Simulation summary

Pd2Te (Pnma) | RPBE (remark: +0.00 eV on another face) | DFT-RPBE adsorption energy E_ads of H: 0.23 eV
Rh2SiSb(0 0 1) (P2_1/m), slab: large | RPBE | DFT-RPBE adsorption energy E_ads of H: -0.02 eV